Calculated properties

## BiCaNa [F4̄3m, No. 216]
r²SCAN results
net magnetic moment: 0.00 μB/formula unit

## Cr4F11 [C2/c]
r²SCAN results
net magnetic moment: 0.00 μB/formula unit

## Nb₄Ti₃Ra₂O₁₈ [P2₁/c, No. 14]
r²SCAN results
net magnetic moment: 0.00 μB/formula unit

## VTi₂HfO₈ [P2, No. 3]
r²SCAN results
remark: another spin order may be lower
net magnetic moment: 1.00 μB/formula unit

## PbTe23S11O80(SO4) [P1]
r²SCAN+rVV10 results
net magnetic moment: 0.00 μB/formula unit

## Ga₄As₃P [P4̄3m, No. 215]
r²SCAN+rVV10 results
net magnetic moment: 0.00 μB/formula unit

## BaMo₂O₁₄P₃ [Cc, No. 9]
r²SCAN+U results
remark: the magnetic order is undecided
net magnetic moment: 1.0 μB/formula unit

## Bi2NiSiS6 [P-1]
r²SCAN+rVV10 results
net magnetic moment: 0.00 μB/formula unit

## tetragonal NbKO₃
r²SCAN+rVV10 results
net magnetic moment: 0.00 μB/formula unit

## SiP [P6₃/mmc, No. 194]
r²SCAN results
net magnetic moment: 0.00 μB/formula unit

## Pt₃VSe₈ [P3̄m1, No. 164]
PBE results
remark: another spin order may be lower
net magnetic moment: 1.71 μB/formula unit

## Fe₂BeO₄ [Pnma, No. 62]
r²SCAN+U results
net magnetic moment: 0.00 μB/formula unit

## Mg₂CaN₂ [P3̄m1, No. 164]
vdW-DF3-opt2 results
net magnetic moment: 0.00 μB/formula unit

## Ni₄Co₅ [I4/mmm, No. 139]
r²SCAN results
net magnetic moment: 11.64 μB/formula unit

## BeB₂O₄ [Pc, No. 7]
r²SCAN results
net magnetic moment: 0.00 μB/formula unit

## Ni₂PtFeB₂ [Fmm2, No. 42]
PBEsol results
remark: another spin order may be lower
net magnetic moment: 1.82 μB/formula unit

## Be6PdPtTe8 [Pmm2]
r²SCAN+rVV10 results
net magnetic moment: 0.00 μB/formula unit

## InPdSc₂ [Fm3̄m, No. 225]
r²SCAN results
net magnetic moment: 0.00 μB/formula unit

## H₄MnO₂Cl₂ [C2/m, No. 12]
HSEsol results
remark: not the ground state
net magnetic moment: 5.00 μB/formula unit

## GdOH [R-3m]
PBEsol results
remark: other calculations of this phase find no net moment
net magnetic moment: 7.00 μB/formula unit

## TcVSrB₆ [Imm2, No. 44]
r²SCAN results
net magnetic moment: 0.00 μB/formula unit

## BaSr₂O₆ [P1̄, No. 2]
r²SCAN results
net magnetic moment: 0.00 μB/formula unit

## Al₁₆BAs₁₅S₄₈ [Cm, No. 8]
optB86b-vdW results
net magnetic moment: 0.00 μB/formula unit

## SrIn2Se2 [R-3m]
r²SCAN+rVV10 results
net magnetic moment: 0.00 μB/formula unit